At the r2SCAN level, VRe3Ni2 in Pm, monoclinic (spin-restricted) shows a density ρ of 15.40 g/cc, an atomization energy per atom of 6.15 eV atom⁻¹ and an electronic density of states at the Fermi level N(EF) of 0.89 per eV per atom.
According to r2SCAN, Cs2KAl3F12 in R-3m has a density ρ of 3.77 g/cc, a formation energy with respect to competing phases of -13 meV per atom and an atomization energy per atom of 4.97 eV atom⁻¹.
At the r2SCAN level, PrZnGa in P-6m2 shows a density ρ of 6.90 g/cc, a formation energy with respect to competing phases of 16 meV per atom and an electronic density of states at the Fermi level N(EF) of 0.12 per eV per atom.
According to r²SCAN+rVV10, BaIrP in P213, cubic has a density ρ of 8.82 g/cc, an atomization energy per atom of 5.54 eV atom⁻¹ and an electronic density of states at the Fermi level N(EF) of 0.28 per eV per atom.
At the PBEsol level, InSnTe in P3m1, trigonal shows a density ρ of 6.84 g/cc and an electronic density of states at the Fermi level N(EF) of 0.52 per eV per atom.
At the r²SCAN+rVV10 level, Ba3Ge3H2 in C2/m, monoclinic shows a density ρ of 4.68 g/cc, a formation energy with respect to competing phases of 25 meV per atom, an atomization energy per atom of 3.59 eV atom⁻¹ and an electronic density of states at the Fermi level N(EF) of 0.12 per eV per atom.
At the r²SCAN+rVV10 level, Rb2TlSb in Fm-3m shows a density ρ of 5.37 g/cc, a formation energy with respect to competing phases of 152 meV per atom and an atomization energy per atom of 1.98 eV atom⁻¹.
According to r2SCAN, Li5Sn in Cmcm, orthorhombic has a density ρ of 2.40 g/cc, a formation energy with respect to competing phases of 21 meV per atom, an atomization energy per atom of 2.18 eV atom⁻¹ and an electronic density of states at the Fermi level N(EF) of 0.10 per eV per atom.
According to r2SCAN, Sc2Co in I4/mcm, tetragonal has a density ρ of 4.40 g/cc and an electronic density of states at the Fermi level N(EF) of 1.04 per eV per atom.
According to r2SCAN, CsCoFeO4 in I-4, tetragonal has a density ρ of 3.66 g/cc and an atomization energy per atom of 4.35 eV atom⁻¹.
According to r²SCAN+rVV10, Hg2I3Br in Cm has a density ρ of 6.38 g/cc, a formation energy with respect to competing phases of 5 meV per atom and an atomization energy per atom of 1.60 eV atom⁻¹.
According to r²SCAN+U, NbVF7 in R3, rhombohedral has a density ρ of 3.85 g/cc.